[AFQMC on cohesion (with the RPA's size correction)] GeO (space group P2_12_12_1): cohesive energy by AFQMC = 4.56 eV per atom, share of the cohesive energy that comes from correlation = 47.4 %
[r²SCAN] CaSr2BN3(1 0 0) slab (space group P4/mmm), outermost layer half a layer of Sr2N, subsurface CaBN2 (remark: The ionisation energy lies outside the usual range, so it may be wrong): empty surface states below conduction bottom = 0.95 eV, tensile surface stress averaged over directions = 0.4 N/m
[HSEsol] A15 IrV3: lattice constant a = 4.697 Å [experiment: a = 4.785 Å (Cr3Si type)]
[HSE06 + spin-orbit coupling] AlGaN (Al fraction 0.1875)/AlGaN (Al fraction 0.5) heterojunction, pseudomorphic on Al0.1875Ga0.8125N(0001): electron barrier from the first layer into the second = 0.361 eV, computed first layer's gap = 3.60 eV, computed second layer's gap = 4.20 eV
[r²SCAN] Cu6TlO8Br (space group Fm-3m): formation energy = -0.77 eV per atom
[r²SCAN+rVV10] NpCs2O2Cl4 (space group I4/mmm): electron mass (in the ab plane) = 4.8 m_e
[HSE06] Ag3SeO3F3 (space group R3): computed least direct gap = 1.11 eV, computed band gap with spin-orbit coupling = 0.95 eV, computed least direct gap with spin-orbit coupling = 1.01 eV
[r²SCAN] Ti2WGe2 (space group P4/mbm): resistivity times mean free path along worst axis = 30.6 ×10⁻¹⁶ Ω m²
[HSE06 + spin-orbit coupling] Ge3Te2Se (space group Pmmn): undoped carriers of each sign (300 K) = 9.7e+14 per cm³, undoped carriers of each sign (600 K) = 3.7e+17 per cm³, undoped carriers of each sign (900 K) = 4.3e+18 per cm³
[r²SCAN+U] MnScF5 (space group C2/c): net magnetic moment = 0.00 μB per atom
[r²SCAN+rVV10] Ta2NiSe6 (space group C2/m): shortest distance from Ni to its first shell of neighbours = 2.313 Å, longest distance from Ni to its first shell of neighbours = 2.326 Å
[PBEsol+D3(BJ)] GaSe, 2D sheet, bilayer, 0° twist, Se over deeper-lying Se: computed smallest direct gap = 1.393 eV
[r²SCAN] WVP2 (space group P-3m1): mean Bader charge (V) = 1.16 e, mean Bader charge (W) = 0.98 e, mean Bader charge (P) = -1.07 e
[r²SCAN] Rb2ZrF6 (space group P-3m1): electron Frohlich coupling = 15.6, mean longitudinal polar phonon = 34 meV
[r²SCAN] half-Heusler PtGdSb: rms displacement along one axis at 298 K (Gd) = 0.071 Å, rms displacement along one axis at 298 K (Pt) = 0.084 Å, rms displacement along one axis at 298 K (Sb) = 0.071 Å
[r²SCAN] Y4N2STe2 (space group C2/m), +0.8% uniaxial strain along [001]: energy relative to the unstrained cell = 0.206 meV/atom, uniaxial stress, positive in tension = 0.398 GPa